Computed values

Na2UV2O6 (C2/m); r²SCAN+U; nearest-neighbour bond length d(V–O) 2.07 Å; nearest-neighbour bond length d(U–O) 2.16 Å; nearest-neighbour bond length d(Na–O) 2.32 Å
Dy-211 (BaDy₂CuO₅); DFT (r2SCAN); nearest-neighbour bond length d(Cu–O) 1.97 Å; nearest-neighbour bond length d(Dy–O) 2.27 Å; nearest-neighbour bond length d(Ba–O) 2.60 Å